Simulation summary

## Rb2GeBr6 (Fm-3m)
r²SCAN+rVV10 results
nearest neighbours (Ge–Br): 2.49 Å
nearest neighbours (Rb–Br): 3.67 Å

## amorphous B68Al32 oxynitride with 38% N
r²SCAN+rVV10 results
remark: a learned potential made the glass
density: 2.454 g/cm³
Young's modulus: 106.857 GPa
mean coordination of the cations: 3.464
mean bond length: 1.587 Å
formation energy: -2.040 eV/atom

## Y5In2O2 (Imma), (010)-oriented surface
r2SCAN results
surface energy: 0.92 J/m²

## Ti3TaIn2 (P-3m1)
r2SCAN results
states at the Fermi level: 0.71 per eV per atom

## Ga2Al3P3Sb2 (Imm2)
PET-OMAD-S (machine-learned potential) results
formation energy: -0.29 eV per atom

## Cu2BeSiS4 (I-42m), substitutional Al impurity at the Be site (Al_Be), growth conditions giving the lowest defect formation energy
r²SCAN with HSE06 band edges results
formation energy with Fermi level at valence band top (charge +1): -0.32 eV
formation energy with Fermi level at valence band top (charge -1): 4.11 eV

## Sc4CuZn2Al (R-3m)
r2SCAN results
states at the Fermi level: 0.60 per eV per atom

## Zr3TiMn8 (P1)
r2SCAN results
remark: metallic, and in good metals electrons carry most of the heat
bulk over shear modulus: 1.12
longitudinal sound speed: 5.20 km/s
transverse sound speed: 3.32 km/s
mean sound speed: 3.65 km/s
Debye temperature: 431 K
minimum lattice thermal conductivity: 1.0 W/(m K)

## C2H6Zn (P21/c), P = 0.5 GPa
HSE06+D3 results
lowest optical phonon at the zone centre (negative if imaginary): 47.51 cm⁻¹

## Mg4Ni3Sn8 (P-4m2)
r2SCAN results
width of hyperbolic range: 0.00 eV
mean interband ε2 from 800 to 2500 nm: 53

## MgAl2S4 (Fd-3m)
r2SCAN results
mean Bader basin volume (Mg): 6.3 Å³
mean Bader basin volume (Al): 4.7 Å³
mean Bader basin volume (S): 29.1 Å³

## C15H16ClCuN3O2 (P-1)
r²SCAN+rVV10 results
electron mass (at 6° from c): 42 m_e

## NaBa3SrTa3O12 (R-3m)
r²SCAN+rVV10 results
volume: 13.9 Å³ per atom

## Cr2Rh5Ir (Amm2), 193Ir Mössbauer spectrum
r2SCAN results
isomer shift against Ir metal (Ir): 0.99 mm/s

## YZn11Ge (C2/m)
r2SCAN results
shear modulus: 42.8 GPa
Young's modulus: 110 GPa
Poisson ratio: 0.29
density: 7.23 g/cm³
hydrostatic bulk modulus: 85.7 GPa
universal anisotropy index: 0.43

## Ba4PdTi2O10 (Cmce)
r2SCAN results
formation energy: -2.87 eV per atom

## CuC3N2H4Cl3 (P-1)
r²SCAN+rVV10 results
mean Bader charge (Cu): 1.01 e
mean Bader charge (C): 0.34 e
mean Bader charge (N): -0.84 e
mean Bader charge (H): 0.37 e
mean Bader charge (Cl): -0.60 e

## Ag3InGa2Se6 (I-4), (105) surface, ending in Se over Ga, Se and InSe, from the bulk band edges
HSE06 results
surface ionization energy: 6.02 eV

## Sn2WMo2S10 (Cm)
r²SCAN+D3(BJ) results
hole mass (harmonic mean over directions): 0.372 m_e

## Pd4Cu2Au3 (C2/m)
r2SCAN results
mean Bader basin volume (Pd): 15.3 Å³
mean Bader basin volume (Cu): 11.3 Å³
mean Bader basin volume (Au): 17.3 Å³

## Li2BaSi (Pmmn), hole transport
r²SCAN with spin–orbit coupling results
remark: The undoped crystal's own electrons and holes change the coefficient by 10 μV/K or more up to 10²⁰ per cm³ at 300 K, up to 10²⁰ at 600 K and up to 10²⁰ at 900 K, and the second set's often at heavier doping and lower temperature too. Those values hang on the overlap, and on giving electrons and holes the same relaxation time. r2SCAN can close a real gap. HSE06 gives these bands no gap
highest power factor over relaxation time (300 K): 2.6 ×10¹⁰ W/(m K² s)
highest power factor over relaxation time (600 K): 6.6 ×10¹⁰ W/(m K² s)
highest power factor over relaxation time (900 K): 11 ×10¹⁰ W/(m K² s)

## Mg3Cu4Al7 (C2/m)
r2SCAN results
states at the Fermi level: 0.26 per eV per atom

## Ti2ZrMoS8 (P2/m), -2.25% uniaxial strain along [100]
rVV10 results
calculated band gap: 0.00 eV

## rock-salt PbPo, (100)-oriented surface, atoms: as cut
HSE06, as a correction to r²SCAN+rVV10 results
surface ionisation energy by HSE06: 4.49 eV
surface electron affinity by HSE06: 3.98 eV